Formula  Symmetry  System  Method  Seebeck coefficient at 300 K (doping 1e+18 per cm³) [μV/K]  Seebeck coefficient at 300 K (doping 1e+19 per cm³) [μV/K]  Seebeck coefficient at 300 K (doping 1e+20 per cm³) [μV/K]  Seebeck coefficient at 300 K (doping 1e+21 per cm³) [μV/K]
triclinic Li3B7O12  P-1, No. 2  conduction electrons  r2SCAN with spin–orbit coupling  -454  -260  -97  -23